Simulation summary

rutile-type PdF2 in P42/mnm
functional: MACE-MPA-0 (machine-learned potential)
cell volume V: 87.37 Å³
number of formula units Z: 2

Cs2CuNbSe4 in Fddd, #70
functional: DFT (LDA)
cell volume V: 1955 Å³
number of atoms in the cell: 64